Calculated properties

Formula, Symmetry, Theory, V/N [A^3/atom]
KLuCuS3, Cmcm, DFT-r2SCAN, 22.9